{"compound": "SO2", "space_group": "P212121", "system": "[001]–[010] shear strain: +3%", "method": "HSE06+D3", "minimum optical phonon frequency ω_min at the Γ point (imaginary modes negative) [cm⁻¹]": 47.45}
{"compound": "K2CaTa2O7", "space_group": "I4/mmm", "method": "r2SCAN", "minimum optical phonon frequency ω_min at the Γ point (imaginary modes negative) [cm⁻¹]": -82.85, "mean electronic dielectric constant ε∞": 3.831, "direction-averaged n(0)": 1.957, "double refraction (ne − no)": -0.102}
{"compound": "La3Al", "space_group": "Pm-3m", "method": "PET-OMAD-S (machine-learned potential)", "minimum optical phonon frequency ω_min at the Γ point (imaginary modes negative) [cm⁻¹]": 29.54}
{"compound": "AgCNS", "space_group": "Pnnm", "system": "+1.5% biaxial strain in the (001) plane, other dimensions held", "method": "PBEsol", "minimum optical phonon frequency ω_min at the Γ point (imaginary modes negative) [cm⁻¹]": 18.83}
{"compound": "Ta3P5", "space_group": "Cmcm", "system": "+3% biaxial strain parallel to (010), zero out-of-plane strain", "method": "PET-MAD-S 1.6 (machine-learned potential)", "minimum optical phonon frequency ω_min at the Γ point (imaginary modes negative) [cm⁻¹]": 32.94}
{"compound": "ScSbO3", "space_group": "R3m", "method": "PBEsol", "minimum optical phonon frequency ω_min at the Γ point (imaginary modes negative) [cm⁻¹]": 162.2, "mean electronic dielectric constant ε∞": 4.872, "direction-averaged n(0)": 2.207, "double refraction (ne − no)": -0.132}
{"compound": "BeO", "space_group": "P42/mnm", "system": "under uniaxial strain of +4.5% in the [100] direction", "measured": "unstrained BeO (P63mc): refractive index 1.71 (average index); unstrained BeO (wurtzite, P63mc): electronic permittivity 3", "method": "r2SCAN", "minimum optical phonon frequency ω_min at the Γ point (imaginary modes negative) [cm⁻¹]": 204.1, "mean electronic dielectric constant ε∞": 2.885, "direction-averaged n(0)": 1.699}
{"compound": "Tl3VSe4", "space_group": "I-43m", "system": "+1.5% biaxial strain parallel to (111)", "method": "r2SCAN", "minimum optical phonon frequency ω_min at the Γ point (imaginary modes negative) [cm⁻¹]": 29.42, "mean electronic dielectric constant ε∞": 8.017, "direction-averaged n(0)": 2.831}
{"compound": "Ba5Bi2OSe", "space_group": "P4/mmm", "system": "lattice fixed to that of Ba5Bi2OTe", "method": "HSE06", "minimum optical phonon frequency ω_min at the Γ point (imaginary modes negative) [cm⁻¹]": -66.07}
{"compound": "HfTaZrSi6", "space_group": "P2", "method": "PET-OMAD-S (machine-learned potential)", "minimum optical phonon frequency ω_min at the Γ point (imaginary modes negative) [cm⁻¹]": 96.87}
{"compound": "TiCo4Ge3", "space_group": "I4/mmm", "method": "PET-OMat-S (machine-learned potential)", "minimum optical phonon frequency ω_min at the Γ point (imaginary modes negative) [cm⁻¹]": 109.2}
{"compound": "ZnV2O6", "space_group": "Amm2", "method": "r2SCAN+D3(BJ)", "minimum optical phonon frequency ω_min at the Γ point (imaginary modes negative) [cm⁻¹]": 37.12, "mean electronic dielectric constant ε∞": 3.821, "direction-averaged n(0)": 1.955}
{"compound": "VMnAl2", "space_group": "P4/mmm", "method": "LDA", "minimum optical phonon frequency ω_min at the Γ point (imaginary modes negative) [cm⁻¹]": 190.8}
{"compound": "Pt3Au2Cu", "space_group": "P-3m1", "method": "PBEsol", "minimum optical phonon frequency ω_min at the Γ point (imaginary modes negative) [cm⁻¹]": 30.56}
{"compound": "RbAlPH", "space_group": "P63mc", "system": "+3% biaxial strain parallel to (0001)", "method": "r2SCAN", "minimum optical phonon frequency ω_min at the Γ point (imaginary modes negative) [cm⁻¹]": 62.66}
{"compound": "Sc4IrCu2Zn", "space_group": "R-3m", "method": "PET-OMAD-S (machine-learned potential)", "minimum optical phonon frequency ω_min at the Γ point (imaginary modes negative) [cm⁻¹]": 82.27}
{"compound": "MoSi2-type Au2Al", "space_group": "I4/mmm", "method": "SOGGA", "minimum optical phonon frequency ω_min at the Γ point (imaginary modes negative) [cm⁻¹]": 97.49}
{"compound": "ordered In0.25Ga0.75As", "space_group": "Pmm2", "system": "+1% biaxial strain parallel to (010), zero out-of-plane strain", "method": "HISS", "minimum optical phonon frequency ω_min at the Γ point (imaginary modes negative) [cm⁻¹]": 66.63}
{"compound": "Mg3Nb2O8", "space_group": "C2/m", "system": "-4.5% uniaxial deformation along [001], cell otherwise fixed", "method": "HISS", "minimum optical phonon frequency ω_min at the Γ point (imaginary modes negative) [cm⁻¹]": 131.2}
{"compound": "L12 TiAl3", "space_group": "Pm-3m", "method": "PET-MAD-S 1.6 (machine-learned potential)", "minimum optical phonon frequency ω_min at the Γ point (imaginary modes negative) [cm⁻¹]": 275.0}
{"compound": "BiSeBr", "space_group": "P63mc", "system": "+1.5% biaxial strain in the (0001) plane", "method": "PET-MAD-S 1.6+D3(BJ) (machine-learned potential)", "minimum optical phonon frequency ω_min at the Γ point (imaginary modes negative) [cm⁻¹]": 20.06}
{"compound": "YMoGe", "space_group": "P4/nmm", "system": "lattice fixed to that of YTaGe", "method": "PBEsol", "minimum optical phonon frequency ω_min at the Γ point (imaginary modes negative) [cm⁻¹]": 75.22}
{"compound": "Al6Si5", "space_group": "R-3c", "system": "-2.4% biaxial strain parallel to (0001), zero out-of-plane strain", "method": "MACE-MPA-0 (machine-learned potential)", "minimum optical phonon frequency ω_min at the Γ point (imaginary modes negative) [cm⁻¹]": 61.49}
{"compound": "NaZn2GaO4", "space_group": "I-42m", "system": "-1% biaxial strain in the (110) plane", "method": "r2SCAN", "minimum optical phonon frequency ω_min at the Γ point (imaginary modes negative) [cm⁻¹]": 143.2, "mean electronic dielectric constant ε∞": 3.594, "direction-averaged n(0)": 1.896}
{"compound": "Ag2ZnPbO4", "space_group": "I-4", "method": "r2SCAN", "minimum optical phonon frequency ω_min at the Γ point (imaginary modes negative) [cm⁻¹]": 35.36}
{"compound": "antiperovskite Sc3InN", "system": "-3% uniaxial deformation along [111], cell otherwise fixed", "method": "HSE06", "minimum optical phonon frequency ω_min at the Γ point (imaginary modes negative) [cm⁻¹]": 158.5}
{"compound": "PdGeS4", "space_group": "P2/m", "system": "at 4 gigapascals", "method": "rVV10", "remark": "doubtful: it relaxed to a cell whose proportions differ from the given one's by over 8%", "minimum optical phonon frequency ω_min at the Γ point (imaginary modes negative) [cm⁻¹]": 118.8}
{"compound": "ScHfN2", "space_group": "P63/mmc", "method": "MACE-MPA-0 (machine-learned potential)", "minimum optical phonon frequency ω_min at the Γ point (imaginary modes negative) [cm⁻¹]": 72.50}
{"compound": "ZnCN2", "space_group": "I-4m2", "method": "r2SCAN", "minimum optical phonon frequency ω_min at the Γ point (imaginary modes negative) [cm⁻¹]": 178.0, "mean electronic dielectric constant ε∞": 3.478, "direction-averaged n(0)": 1.865, "double refraction (ne − no)": 0.604}
{"compound": "In3AlAs2Sb2", "space_group": "P3m1", "system": "+2% uniaxial strain along [0001]", "method": "r2SCAN", "minimum optical phonon frequency ω_min at the Γ point (imaginary modes negative) [cm⁻¹]": 30.34}
{"compound": "AlSiTe3", "space_group": "C2/m", "method": "rVV10", "minimum optical phonon frequency ω_min at the Γ point (imaginary modes negative) [cm⁻¹]": 60.20}
{"compound": "beta-MoB2", "system": "at 2.5 gigapascals", "method": "PET-MAD-S 1.6 (machine-learned potential)", "minimum optical phonon frequency ω_min at the Γ point (imaginary modes negative) [cm⁻¹]": 185.1}